At the r2SCAN with HSE06 band edges level, Ge on Zn's site in kesterite Cu2ZnGeS4 [I-4] (remark: further charges may be stable) shows a zero-phonon line (ZPL) for electron capture at q = +1 of 0.98 eV, a Franck–Condon shift for electron capture at charge +1 of 0.30 eV, an avg. phonon energy (e⁻ capture at q = +1) of 35 meV, a lower limit of the Huang-Rhys parameter for electron capture at q = +1 of 8.6, a classical electron capture barrier for charge state +1 of 0.38 eV and a photoluminescence peak energy for radiative recombination of a conduction-band electron with the defect in charge state +1 of 0.68 eV.
According to r2SCAN with HSE06 band edges, Hf vacancy in Sr2Hf3O8 [C2/m] (site 4h at 0 0.26 0.5) has a zero-phonon line (ZPL) for electron capture at q = -2 of 3.49 eV, a Franck–Condon shift for electron capture at charge -2 of 3.57 eV, an avg. phonon energy (e⁻ capture at q = -2) of 53 meV, a lower limit of the Huang-Rhys parameter for electron capture at q = -2 of 67.0 and a classical electron capture barrier for charge state -2 of 0.00 eV.
At the r2SCAN with HSE06 band edges level, a native oxygen interstitial in CdSO4·H2O [P21/c] shows a ZPL energy for hole capture by the -1 charge state of 3.16 eV.
At the r2SCAN with HSE06 band edges level, a native oxygen interstitial in lithium niobate-type GeO3Zn shows a zero-phonon line (ZPL) for electron capture at q = +1 of 2.62 eV, a Franck–Condon shift for electron capture at charge +1 of 1.57 eV, an avg. phonon energy (e⁻ capture at q = +1) of 55 meV, a lower limit of the Huang-Rhys parameter for electron capture at q = +1 of 28.3, a classical electron capture barrier for charge state +1 of 0.18 eV and a photoluminescence peak energy for radiative recombination of a conduction-band electron with the defect in charge state +1 of 1.05 eV.
According to r2SCAN+rVV10 with HSE06 band edges, a missing bismuth atom in BiITe [P21/m] has a ZPL energy for hole capture by the -3 charge state of 0.96 eV, a Franck-Condon shift dFC for capture of a hole by a center of charge -3 of 0.33 eV, an average vibrational quantum for hole capture by a center of charge -3 of 8 meV, a lower limit of the Huang-Rhys parameter for hole capture at q = -3 of 41.3, a classical barrier ΔEb for non-radiative hole capture in the -3 charge state of 0.29 eV and an emission maximum assuming radiative hole capture by a center of charge -3 of 0.63 eV.
According to r2SCAN+rVV10 with HSE06 band edges, antimony on the selenium site in SbSe3Y [P21/m] (site 2e at 0.42 0.25 0.34) has a zero-phonon line (ZPL) for electron capture at q = 0 of 0.90 eV, a Franck–Condon shift for electron capture at charge 0 of 0.22 eV, an avg. phonon energy (e⁻ capture at q = 0) of 18 meV, a lower limit of the Huang-Rhys parameter for electron capture at q = 0 of 12.5, a classical electron capture barrier for charge state 0 of 0.52 eV and a photoluminescence peak energy for radiative recombination of a conduction-band electron with the defect in charge state 0 of 0.68 eV.
At the r2SCAN with HSE06 band edges level, magnesium on the silicon site in olivine-type Mg2S4Si [Pnma] (remark: further charges may be stable) shows a zero-phonon line (ZPL) for electron capture at q = -1 of 2.62 eV, a Franck–Condon shift for electron capture at charge -1 of 0.56 eV, an avg. phonon energy (e⁻ capture at q = -1) of 34 meV, a lower limit of the Huang-Rhys parameter for electron capture at q = -1 of 16.4, a classical electron capture barrier for charge state -1 of 1.88 eV and a photoluminescence peak energy for radiative recombination of a conduction-band electron with the defect in charge state -1 of 2.06 eV.
According to r2SCAN+rVV10 with HSE06 band edges, a bromine atom occupying a selenium lattice site in Ge4Se9 [Pca21] (site 4a at 0.15 0.34 0.48) has a ZPL energy for hole capture by the 0 charge state of 1.26 eV, a Franck-Condon shift dFC for capture of a hole by a center of charge 0 of 0.67 eV, an average vibrational quantum for hole capture by a center of charge 0 of 15 meV, a lower limit of the Huang-Rhys parameter for hole capture at q = 0 of 44.7, a classical barrier ΔEb for non-radiative hole capture in the 0 charge state of 0.13 eV and an emission maximum assuming radiative hole capture by a center of charge 0 of 0.58 eV.